* C₇H₇LiO₄ (P2₁/c), V_O, defect on 4e at 0.24, 0.05, 0.25, at the chemical potentials of the phases the host would decompose to: r²SCAN+rVV10 with HSE06 band edges midgap formation energy -0.04 eV
* AlNi₂Zr (P6₃/mmc): MACE-MPA-0 (machine-learned potential) lowest zone-centre optic mode frequency (negative when imaginary) 112.7 cm^-1